compound	symmetry	functional	result
PtNiGe	I$\bar{4}$m2	PBEsol	cell volume V (Z = 2) 89.37 Å³
α-Ta$_5$Si$_3$	I4/mcm	PET-OMat (a learned potential that was trained on PBE), at its own relaxed structure and not DFT's	cell volume V 513.0 Å³; number of atoms in the cell 32